TiPtSi (Pnma, no. 62) by PET-OMat-S (machine-learned potential) → unit cell volume (Z = 4) 179.5 Å³
NbVN₂ (Imm2, no. 44) by DFT-PBEsol → cell volume (8 atoms) 76.61 Å³
Y3Co2Zn (P4/mmm) by MACE-MPA-0 (machine-learned potential) → unit cell volume 121.3 Å³, number of formula units Z 1, volume per atom 20.21 Å³
KIF (I4/mmm) by WC → unit cell volume (12 atoms) 319.2 Å³
Li₄Ca₃Si₂N₆ (C2/m, no. 12) by DFT (r2SCAN) → cell volume (30 atoms) 335.1 Å³
ZnBe₄O₅ (I-4, no. 82) by DFT (r2SCAN) → unit cell volume (Z = 2) 153.4 Å³
Ta2MoCN2 (Pm) by DFT (r2SCAN) → unit cell volume 68.17 Å³, number of atoms in the cell 6, volume per atom 11.36 Å³
C₈H₉BrN₂O (P2₁, no. 4) by r2SCAN+rVV10 → volume of the unit cell 412.9 Å³, number of atoms in the cell 42, volume per atom 9.830 Å³
RbBi₂IF₆ (C2/m, no. 12) by r2SCAN+rVV10 → volume of the conventional unit cell (20 atoms) 373.6 Å³
Mg₄Pt₂GaSn (P-6m2, no. 187) by SevenNet-0 (machine-learned potential) → volume of the conventional unit cell 152.2 Å³, number of formula units Z 1
VNb₂C₂ (R-3m, no. 166) by r2SCAN+D3(BJ)+SOC → unit cell volume (hexagonal axes, Z = 3) 177.9 Å³, volume per atom 11.86 Å³
Ti₃Nb₃Ge₂Si (P-62m, no. 189) by DFT (r2SCAN) → unit-cell volume 146.1 Å³, number of atoms in the cell 9
In₂GaPSb₂ (Imm2, no. 44) by DFT-PBE → volume of the conventional unit cell 367.7 Å³, number of atoms in the cell 12, volume per atom 30.64 Å³
Ir₂SbAsS₂ (P2₁, no. 4) by PET-OMAD-S+D3(BJ) (machine-learned potential) → unit-cell volume 200.7 Å³, number of atoms in the cell 12
Lu₂Ge₂O₇ (P4₁2₁2, no. 92) by DFT (r2SCAN) → unit-cell volume 553.5 Å³, number of formula units Z 4
Rh₆PdCu (C2/m, no. 12) by DFT-PBEsol → unit cell volume (Z = 2) 214.5 Å³